[r²SCAN+U+rVV10] K₃Tl₃NiBr₈ (R-3m): m_e* = 7.50 m_e
[r2SCAN meta-GGA] Hf6NbRh5 (Immm): DOS at E_F = 0.64 per eV per atom
[r²SCAN + SOC] C₁₅H₁₂N₂OS (P-1): r2SCAN gap with SOC = 2.83 eV
[GW (G0W0 from r²SCAN)] Ba₃CaTa₂O₉ (P-3m1): theoretical band gap = 5.12 eV